Calculated properties

When the barium iridium nitride Ba6IrN (C2/m) is calculated with r2SCAN+rVV10, the EFG asymmetry (N) is 0.67.
When CaMnNiP2 (I-4m2) is calculated with DFT (r2SCAN), the EFG asymmetry (Ni) is 0.00, the magnitude of C_Q(Ni) is 2.71 MHz, the highest nuclear quadrupole resonance frequency of nickel is 1.36 MHz, the electric field gradient V_zz at P is 6.37 ×10²¹ V/m² and the EFG asymmetry (P) is 0.55.
When the copper cadmium titanium oxide Cu3CdTi4O12 (Im-3) is calculated with r2SCAN+U, the EFG asymmetry (Ti) is 0.00, the magnitude of C_Q(Ti) is 1.59 MHz, the highest nuclear quadrupole resonance frequency of titanium is 0.341 MHz, the electric field gradient V_zz at O is -2.84 ×10²¹ V/m², the EFG asymmetry (O) is 0.94 and the magnitude of C_Q(O) is 1.76 MHz.
We ran DFT (r2SCAN) on Ba8AgAu2 (C2/m) and found that its EFG asymmetry (Ag) is 0.84.
We ran DFT (r2SCAN) on MgGa2Al2 intermetallic (I4/mmm) and found that its EFG asymmetry (Al) is 0.00, its magnitude of C_Q(Al) is 1.14 MHz and its highest nuclear quadrupole resonance frequency of aluminum is 0.343 MHz.
We ran DFT (r2SCAN) on Zr2MnFe intermetallic (P4/mmm) and found that its EFG asymmetry (Fe) is 0.00.
We ran r2SCAN+rVV10 on Br1 I1 Th1 (P3m1) and found that its EFG asymmetry (Th) is 0.00 and its EFG asymmetry (I) is 0.00.
We ran r2SCAN+U+rVV10 on the rubidium manganese bromide Rb2MnBr6 (Fm-3m) and found that its EFG asymmetry (Br) is 0.00, its magnitude of C_Q(Br) is 306 MHz and its highest nuclear quadrupole resonance frequency of bromine is 153 MHz.
When the europium iridium germanide EuIr3Ge7 (R-3c) is calculated with DFT (r2SCAN), the EFG asymmetry (Eu) is 0.00.
We ran DFT (r2SCAN) on the niobium cobalt silicide Nb3Co2Si (Fd-3m) and found that its EFG asymmetry (Si) is 0.00.
When the zinc manganese selenide ZnMn2Se4 (Fd-3m) is calculated with DFT (r2SCAN), the EFG asymmetry (Se) is 0.00.
We ran DFT (r2SCAN) on CoIr3 intermetallic (P4/mmm) and found that its EFG asymmetry (Co) is 0.00.
We ran DFT (r2SCAN) on Hf2Fe3Ir intermetallic (R-3m) and found that its EFG asymmetry (Hf) is 0.00, its electric field gradient V_zz at Fe is -4.27 ×10²¹ V/m² and its EFG asymmetry (Fe) is 0.23.
We ran DFT (r2SCAN) on the lithium silver rhodium fluoride LiAgRhF6 (P-31c) and found that its EFG asymmetry (F) is 0.45.
We ran DFT (r2SCAN) on the holmium iridium boride HoIr3B2 (P6/mmm) and found that its EFG asymmetry (B) is 0.00.
We ran DFT (r2SCAN) on MoPd2Au (R3m) and found that its EFG asymmetry (Mo) is 0.00.